[DFT-PBEsol] In2AlPAs2 [I-4m2]: compression modulus = 65 GPa
[r2SCAN+rVV10] Bi10Mg9 [R3m, rhombohedral]: D_calc = 6.79 g/cm3, atomization energy per atom = 2.40 eV atom⁻¹, electronic DOS g(EF) = 0.037 per eV per atom